DFT results

- SrMo(PO₄)₂ [C2/m, #12]: r²SCAN+U magnetic moment per formula unit 0.00 μB
- Ba6Ag2Zn [Fmmm]: r²SCAN+rVV10 total magnetic moment 0.00 μB per formula unit
- Mn₅O₈ [C2/m, #12]: r²SCAN+rVV10 magnetic moment 0.00 μB/formula unit
- CuGeAsS [Pca21]: r²SCAN+rVV10 magnetic moment 0.00 μB per formula unit
- Gd₂RuO₅ [P2₁/c, #14]: r²SCAN+rVV10 (remark: the magnetic order is undecided) net magnetic moment per f.u. 2.0 μ_B
- Ti₂W₁₀Re₃Mn [R3̄m, #166]: DFT-r2SCAN net magnetic moment 1.99 μB/formula unit
- KMgAlF₆ [Imma, #74]: r²SCAN+rVV10 total magnetic moment per formula unit 0.00 μB
- Mn₇C₃ [P6₃mc, #186]: DFT-r2SCAN magnetic moment 0.00 μB/formula unit
- AgAuS [C2/m, #12]: DFT-r2SCAN net magnetic moment 0.00 μB per formula unit
- MnGeO₃ (manganese metagermanate) [Pbca, #61]: RPBE (remark: in its own antiferromagnetic order) total spin moment 0.00 μB/formula unit
- BaC [C2/m, #12]: r²SCAN+rVV10 magnetic moment per formula unit 0.00 μB
- NpH2F4 [P2/m]: r²SCAN+rVV10 magnetic moment 3.00 μB per formula unit
- HgIn₂SiSe₄S₂ [P4̄, #81]: r²SCAN+rVV10 total spin moment 0.00 μB/formula unit
- MnSiGe [Fmm2, #42]: MS0 (remark: another spin order may be lower) magnetic moment 0.99 μB per formula unit
- BaSeO3 [Pm-3m]: r²SCAN+rVV10 magnetic moment per formula unit 0.00 μB
- KCdTl [Imma, #74]: DFT-r2SCAN magnetic moment 0.00 μB per formula unit